First-principles data

Task: estimate the r²SCAN shifted to the HSE06 gap result for AuSbF6 (Fm-3m).
Answer: n∞ 1.52, high-frequency dielectric constant ε∞ 2.30, refractive index at a wavelength of 589 nm 1.61, absorption threshold for vertical transitions at α = 1 μm⁻¹ 2.29 eV, theoretical onset energy in excess of the band gap Eg 0.22 eV and absorption threshold for vertical transitions at α = 10 μm⁻¹ 4.79 eV

Task: estimate the r²SCAN shifted to the HSE06 gap result for Cs2RbTlF6 (Fm-3m).
Answer: n∞ 1.51, high-frequency dielectric constant ε∞ 2.27, refractive index at a wavelength of 589 nm 1.52, Abbe number 62, absorption threshold for vertical transitions at α = 1 μm⁻¹ 6.14 eV and theoretical onset energy in excess of the band gap Eg 0.39 eV

Task: estimate the r²SCAN+rVV10 shifted to the HSE06 gap result for Rb2NaNpS4 (P2/m).
Answer: n∞ 2.30, high-frequency dielectric constant ε∞ 5.27, refractive index at a wavelength of 589 nm 3.45, optical birefringence (λ → ∞) 0.348, Δn at 589 nm 2.555 and absorption threshold for vertical transitions at α = 1 μm⁻¹ 1.87 eV

Q: What does r²SCAN+rVV10 shifted to the HSE06 gap give for monoclinic C8H4KNO2 (#14)?
A: The n∞ is 1.81, the high-frequency dielectric constant ε∞ is 3.27, the refractive index at a wavelength of 589 nm is 1.87, the optical birefringence (λ → ∞) is 0.427, the Δn at 589 nm is 0.482 and the Abbe number is 18.

Q: What does r²SCAN+U shifted to the HSE06 gap give for monoclinic NiMgP2O7 (#5)?
A: The n∞ is 1.67, the high-frequency dielectric constant ε∞ is 2.79, the refractive index at a wavelength of 589 nm is 1.68, the optical birefringence (λ → ∞) is 0.010, the Δn at 589 nm is 0.010 and the Abbe number is 70.

Task: estimate the r²SCAN+rVV10 shifted to the HSE06 gap result for cubic double perovskite AgCs2SbI6.
Answer: n∞ 2.62, high-frequency dielectric constant ε∞ 6.85, refractive index at a wavelength of 589 nm 3.75, absorption threshold for vertical transitions at α = 1 μm⁻¹ 2.01 eV, theoretical onset energy in excess of the band gap Eg 1.16 eV and absorption threshold for vertical transitions at α = 10 μm⁻¹ 2.02 eV

Q: What does r²SCAN shifted to the HSE06 gap give for trigonal La2PH2I (#164)?
A: The n∞ is 2.78, the high-frequency dielectric constant ε∞ is 7.70, the refractive index at a wavelength of 589 nm is 3.21, the optical birefringence (λ → ∞) is 0.020, the Δn at 589 nm is 0.051 and the absorption threshold for vertical transitions at α = 1 μm⁻¹ is 2.28 eV.

Task: estimate the r²SCAN shifted to the HSE06 gap result for tetragonal PuLi2PN (#140).
Answer: n∞ 3.61, high-frequency dielectric constant ε∞ 13.0, refractive index at a wavelength of 589 nm 3.24, optical birefringence (λ → ∞) 0.643, Δn at 589 nm 0.455 and absorption threshold for vertical transitions at α = 1 μm⁻¹ 0.78 eV

Task: estimate the r²SCAN+U shifted to the HSE06 gap result for tetragonal SnHfMnO6 (#102).
Answer: n∞ 2.23, high-frequency dielectric constant ε∞ 4.96, refractive index at a wavelength of 589 nm 2.32, optical birefringence (λ → ∞) 0.112, Δn at 589 nm 0.113 and Abbe number 17

Q: What does r²SCAN shifted to the HSE06 gap give for orthorhombic CaAsF10B (#62)?
A: The n∞ is 1.40, the high-frequency dielectric constant ε∞ is 1.96, the refractive index at a wavelength of 589 nm is 1.41, the optical birefringence (λ → ∞) is 0.002, the Δn at 589 nm is 0.002 and the Abbe number is 120.

Q: What does r²SCAN+rVV10 shifted to the HSE06 gap give for orthorhombic PdFr2Po2 (#71)?
A: The n∞ is 2.88, the high-frequency dielectric constant ε∞ is 8.31, the optical birefringence (λ → ∞) is 1.036, the Δn at 589 nm is 0.975 and the absorption threshold for vertical transitions at α = 1 μm⁻¹ is 1.61 eV.

Q: What does r²SCAN shifted to the HSE06 gap give for Ca2MnN3 (C2/c)?
A: The n∞ is 2.77, the high-frequency dielectric constant ε∞ is 7.66, the refractive index at a wavelength of 589 nm is 3.55, the optical birefringence (λ → ∞) is 0.070, the Δn at 589 nm is 0.561 and the absorption threshold for vertical transitions at α = 1 μm⁻¹ is 1.81 eV.